First-principles data

Task: estimate the r²SCAN result for CaScIn₆ (space group P4/mmm).
Answer: lattice parameter a 4.584 Å, cell length c 9.187 Å, ρ_calc 6.658 g/cm³ and average nearest-neighbor distance ⟨d_NN⟩ 3.202 Å

Task: estimate the r²SCAN result for HgBeS₂ (space group Pna2₁).
Answer: clamped-ion dielectric permittivity ε(∞) 6.55, phonon contribution to the static permittivity 6.42, optical index n 2.56, linear birefringence 0.132, sub-gap reflectivity R 0.192 and electronic polarizability volume 11.9 Å³ per formula unit

Task: estimate the r2SCAN+rVV10 result for FeVSe₂ (space group P4̄m2) (at T = 300 K) (remark: metallic, and in good metals electrons carry most of the heat; the lattice part leaves out scattering by electrons, so may be too high).
Answer: lattice component of thermal conductivity (κ_l) 9.7 W/mK, phonon thermal conductivity of the isotopically pure crystal 9.9 W/mK, lattice contribution to the thermal conductivity with 100 nm grains 5.9 W/mK, thermal diffusivity of the lattice 5.2 mm²/s, C_V per unit volume 1.86 MJ/(m³ K) and heat-capacity-weighted phonon–phonon linewidth in per cent of frequency 1.2

Task: estimate the HSE06 result for BaTcBr₆ (space group C2/m).
Answer: theoretical E_g 2.22 eV

Q: What does SCAN give for tetragonal Mn₂B?
A: The formation energy per atom is -0.29 eV per atom.
When Mn2B (I4/mcm) is measured, the formation enthalpy is -91.6 kJ/mol (tetragonal, 298 K).

Q: What does rev-vdW-DF2 give for Tl₃VS₄ (space group I4̄3m)?
A: The lattice parameter a is 7.545 Å.
As measured, it has a = 7.497 Å (cubic).

Q: What does r²SCAN give for the (0001) Zr₆SnBi₂ surface (space group P6̄2m) (top layer Zr₃Sn, then Zr₃Bi₂)?
A: The work function φ is 3.27 eV.

Q: What does r²SCAN give for MgRh₄Sn₃ (space group I4/mmm)?
A: The interband ε_2 averaged over 800–2500 nm is 27.

Q: What does GGA-PBEsol give for WTi₂VC₄ (space group R3m) (remark: without LO-TO splitting)?
A: The top zone-centre optical mode is 730 cm-1.

Task: estimate the r2SCAN+rVV10 result for C18H32N4O4 (space group P-1).
Answer: formation energy per atom -0.31 eV per atom

Task: estimate the HSE06 result for Tm₂Te₃ (space group Fddd) (remark: 4f levels left out).
Answer: theoretical direct gap E_g^dir 1.21 eV and theoretical band gap with SOC 0.89 eV

Task: estimate the r2SCAN with HSE06 band edges result for crystalline VN deposited on a-Al₂O₃, with 4.5 O/nm² at the interface (remark: a learned potential made the glass; doubtful).
Answer: p-type Schottky barrier height 2.694 eV